[DFT (r2SCAN)] K4Au7Ge2 [R-3m]: ΔE_hull = 0.0 meV atom⁻¹, cohesion energy = 3.08 eV/atom, density of states at the Fermi energy = 0.23 per eV per atom, bare Sommerfeld coefficient = 7.2 mJ/(mol K²), mass per unit volume = 8.14 g/cc, ΔEf with SOC = -0.370 eV/atom
[PBEsol, harmonic] PbPtTe [P213], element: Te: edge ratio ν_high/ν_low of the lowest-frequency vibrational band gap calculated with PBEsol (1 if no gap opens) = 1.13, PBEsol zero-point energy = 20.3 meV atom⁻¹, vibrational entropy at 298 K (PBEsol) = 130.2 J/(mol K), Te-projected mean phonon frequency from PBEsol = 130 cm^-1, mean force constant of Te (PBEsol) = 138 N/m, PBEsol rms displacement of Te along one axis at 0 K = 0.0347 angstrom
[DFT (r2SCAN)] Ti9C2O4 [P-3c1]: ΔE_hull = 66 meV atom⁻¹, cohesion energy = 6.39 eV/atom, density of states at the Fermi energy = 0.45 per eV per atom, bare Sommerfeld coefficient = 15.8 mJ/(mol K²), mass per unit volume = 5.06 g/cc
[r²SCAN+rVV10] α-GeSe [Pnma]: vibrational entropy at 50 K = 12.6 J/(mol K), vibrational entropy at 100 K = 32.2 J/(mol K), vibrational entropy at 200 K = 61.0 J/(mol K), vibrational entropy at 298 K = 79.8 J/(mol K), vibrational entropy at 600 K = 113.8 J/(mol K), vibrational entropy at 1000 K = 139.2 J/(mol K) [measured: standard entropy 78.2 J/(mol K) (298 K)]
[r²SCAN+rVV10] FeCH3PO3·H2O [P21]: vibrational entropy at 50 K = 14 J/(mol K), vibrational entropy at 100 K = 46 J/(mol K), vibrational entropy at 200 K = 112 J/(mol K), vibrational entropy at 298 K = 167 J/(mol K), vibrational entropy at 600 K = 295 J/(mol K), vibrational entropy at 1000 K = 413 J/(mol K)
[PBEsol+DMFT] NiCo5 [P2/m]: Sommerfeld constant = 87.72 mJ/(mol K²)
[r²SCAN, harmonic, at constant volume] K2Cd4MnO4(ClO4)(OH)8 [P1]: harmonic heat capacity CV at 298 K (r2SCAN) = 541 J/(mol K)
[r²SCAN+rVV10] Cd(CH4N2S)2(SCN)2·2H2O [P-1]: vibrational entropy at 50 K = 61 J/(mol K), vibrational entropy at 100 K = 162 J/(mol K), vibrational entropy at 200 K = 336 J/(mol K), vibrational entropy at 298 K = 473 J/(mol K), vibrational entropy at 600 K = 780 J/(mol K), vibrational entropy at 1000 K = 1058 J/(mol K)
[PBEsol+DMFT] CoNi5Al2 [I4/mmm]: Sommerfeld constant = 67.200 mJ/(mol K²)
[PBEsol+DMFT] Co2Ag2Ir3 [Cm], -1.6% biaxial strain in the (001) plane: Sommerfeld constant = 46.340 mJ/(mol K²)
[r²SCAN+U] Ca2V3O8 [P63]: vibrational entropy at 50 K = 12 J/(mol K), vibrational entropy at 100 K = 51 J/(mol K), vibrational entropy at 200 K = 147 J/(mol K), vibrational entropy at 298 K = 235 J/(mol K), vibrational entropy at 600 K = 429 J/(mol K), vibrational entropy at 1000 K = 588 J/(mol K)
[PBEsol+DMFT] 2H-NbS2 [P63/mmc], -2% uniaxial strain along [11-20]: Sommerfeld constant = 7.443 mJ/(mol K²) [measured: unstrained NbS2 (2H, P63/mmc): Sommerfeld coefficient 18 mJ/(mol K²) (approximate value)]
[DFT (r2SCAN)] Sc4PdGa12 [Im-3m]: ΔE_hull = 3 meV atom⁻¹, cohesion energy = 3.75 eV/atom, density of states at the Fermi energy = 0.21 per eV per atom, bare Sommerfeld coefficient = 8.3 mJ/(mol K²), mass per unit volume = 6.45 g/cc
[r²SCAN+rVV10] rock-salt RbH: heat capacity at 50 K and constant volume = 19.0 J/(mol K), heat capacity at 100 K and constant volume = 23.8 J/(mol K), heat capacity at 200 K and constant volume = 31.6 J/(mol K), heat capacity at 298 K and constant volume = 38.2 J/(mol K), heat capacity at 600 K and constant volume = 46.2 J/(mol K), heat capacity at 1000 K and constant volume = 48.4 J/(mol K)
[DFT (r2SCAN)] CeCu6O8Br [Fm-3m]: ΔE_hull = 0.0 meV atom⁻¹, cohesion energy = 4.52 eV/atom, density of states at the Fermi energy = 0.09 per eV per atom, bare Sommerfeld coefficient = 3.4 mJ/(mol K²), mass per unit volume = 6.05 g/cc
[DFT (r2SCAN)] CaCu2BS4 [I-42m]: ΔE_hull = 36 meV atom⁻¹, cohesion energy = 4.38 eV/atom, density of states at the Fermi energy = 0.48 per eV per atom, bare Sommerfeld coefficient = 9.04 mJ/(mol K²), mass per unit volume = 3.82 g/cc